| Crystal | Space group | Case | Theory | Result |
|---|---|---|---|---|
| La2AgAuIn2Ga4 | C2, monoclinic | - | HSE06 | electronic density of states near the Fermi level (within about 0.4 eV) 0.240 states/eV per atom; mixing energy relative to LaAuInGa2 and LaAgInGa2 in the Imm2 structure 2.243 meV per atom |
| SrMg2In9 | P4/mmm, tetragonal | neutral antisite magnesium on the indium sublattice (Mg(In)) (site 4 of 4), calculated in a cell of 24 atoms | vdW-DF3-opt1 | electronic density of states near the Fermi level (within about 0.4 eV) 0.448 states/eV per atom |